Calculated properties

Calculations on Zr3InN (P-1) with DFT (r2SCAN) yield a N 2p orbital occupancy per atom of 4.0 and a nitrogen 2p band centre (filled states only, Fermi level at zero) of -5.09 eV.